DFT results

Task: estimate the r²SCAN result for Fr2CuH3 (C2/c).
Answer: energy of formation -0.14 eV per atom

Q: What does r²SCAN+rVV10 give for a hexagonal Re (0001)/trigonal Pr2O2S (0001) junction?
A: The shortest distance across is 1.97 Å and the interface dipole is 2.08 eV.

Q: What does r²SCAN give for Y3PtAl3Ge2 (P-62m)?
A: The interband ε2 (0.5 eV) is 33, the interband ε2 (0.75 eV) is 8.8, the interband ε2 (1 eV) is 11, the interband ε2 (1.25 eV) is 16, the interband ε2 (1.5 eV) is 20 and the interband ε2 (2 eV) is 21.

Q: What does r²SCAN+U give for MgMn2(PO4)2F2 (P1)?
A: The other spins edge below the valence band top is 0.68 eV and the other spins edge above the conduction band bottom is 2.04 eV.

Task: estimate the r²SCAN+rVV10 and r²SCAN result for full-Heusler Sr2AuBi.
Answer: electron Frohlich coupling 0.224, electron polaron binding 3.3 meV, electron polaron mass 0.15 m_e, hole Frohlich coupling 0.195, hole polaron binding 2.9 meV and hole polaron mass 0.15 m_e

Task: estimate the r²SCAN result for CrNi6Sn (P4/mmm).
Answer: states at Fermi level with spin-orbit coupling 0.81 per eV per atom

Q: What does r²SCAN+rVV10 give for C6H7BrO4 (P21)?
A: The energy above hull is 237 meV/atom, the cohesive energy is 4.67 eV/atom and the density is 2.03 g/cm³.

Task: estimate the r²SCAN result for InBNSb (P3m1).
Answer: density 6.255 g/cm³, mean distance to the nearest neighbour 2.086 Å, lattice constant a 3.232 Å, lattice constant c 15.34 Å and mean distance from the B site to its first shell of neighbours 1.805 Å

Task: estimate the r²SCAN result for CaLaCo2Ni6B2 (Cmmm).
Answer: bulk modulus 137 GPa

Q: What does GGA-PBEsol give for MgIr2Ga (P4/mmm) (+1.5% biaxial (100) strain at constant perpendicular cell length)?
A: The lowest optical phonon at the zone centre (negative if imaginary) is 79.72 cm⁻¹.

Task: estimate the GGA-PBEsol result for KZn4Bi3 (P4/mmm).
Answer: volume 27.3 Å³ per atom

Task: estimate the HSE result for W on S's site in 2H-WS2 (P63/mmc).
Answer: transition level above valence band (+1/0) 0.75 eV, transition level below conduction band (+1/0) 0.84 eV, transition level above valence band (0/-1) 1.13 eV and transition level below conduction band (0/-1) 0.46 eV

Task: estimate the r²SCAN result for Ti2MoCo (P4/mmm).
Answer: nearest neighbours (Ti–Co) 2.63 Å and nearest neighbours (Ti–Mo) 2.69 Å

Task: estimate the DD-RSH-CAM result for a Li substitutional on Sr (Li_Sr) in double perovskite Sr2DyNbO6 (remark: 4f levels left out).
Answer: transition level above valence band (+1/-1) 1.86 eV and transition level below conduction band (+1/-1) 4.30 eV

Q: What does r²SCAN give for δ-Ni2Al3 (P-3m1)?
A: The mean Bader charge (Ni) is -2.67 e and the mean Bader charge (Al) is 1.78 e.

Task: estimate the r²SCAN result for In4AlN5 (Cm).
Answer: lattice constant a 11.43 Å, lattice constant b 3.431 Å, lattice constant c 8.456 Å, density 6.399 g/cm³, mean distance to the nearest neighbour 2.053 Å and β of the conventional cell 119.4 °